Computed values

We ran r2SCAN meta-GGA on monoclinic Zn$_{4}$Pd$_{2}$Ca$_{3}$ (C2/m) and found that its single-crystal elastic constant C44 is 19.7 GPa, its single-crystal elastic constant C55 is 14.7 GPa, its single-crystal elastic constant C66 is 25.7 GPa, its single-crystal elastic constant C15 is -2.6 GPa, its single-crystal elastic constant C25 is -13.5 GPa and its single-crystal elastic constant C35 is -8.8 GPa. When monoclinic ZrO$_{2}$(11$\bar{1}$) on BiO$_{2}$(11$\bar{1}$) is calculated with r2SCAN+rVV10, the W$_{sep}$ is 0.903 J/m2, the closest atomic contact across the interface is 2.11 angstrom and the interface dipole potential step ΔV is 0.570 eV. We ran SG4 on silicon incorporated on the aluminum sublattice in rhombohedral AlZn$_{8}$Sc$_{3}$ (R3m) (1 out of 4) (remark: doubtful: it includes the strain energy of another functional's geometry) and found that its ΔE$_{sub}$ is 0.51 eV. When orthorhombic IrRu (Pmma) is calculated with PBEsol+DMFT, the largest screened d-shell local moment in the paramagnetic phase is 0.105 μB, the instantaneous d-shell moment (maximum over sites) is 1.579 μB and the quasiparticle mass enhancement 1/Z is 1.112. When electrons in NaPd3Si2 (Imm2) is calculated with HSE06 + SOC, the S (600 K, doping 1e+18 cm⁻³) is -13 μV K⁻¹, the S (600 K, doping 1e+19 cm⁻³) is -13 μV K⁻¹, the S (600 K, doping 1e+20 cm⁻³) is -13 μV K⁻¹ and the S (600 K, doping 1e+21 cm⁻³) is -9 μV K⁻¹. We ran r2SCAN meta-GGA on the silicon-oxygen pair (Si$_{Ga}$–O$_{P}$) in zinc-blende gallium(III) phosphide and found that its (2+/0) charge transition level above the VBM is 0.62 eV. We ran r2SCAN+rVV10 on MgPd(110) on Mg$_{3}$P$_{2}$(110) and found that its closest atomic contact across the interface is 2.58 angstrom and its interface dipole potential step ΔV is 0.23 eV. When monoclinic lithium hexatitanate (C2/m) is calculated with r2SCAN meta-GGA, the mean Li on-site force constant is 62 N/m, the mean Ti on-site force constant is 380 N/m and the mean O on-site force constant is 221 N/m.